First-principles data

With r²SCAN+rVV10, we obtain for HfCuBi [Pmma] a unit cell volume (6 atoms) of 134.5 Å³.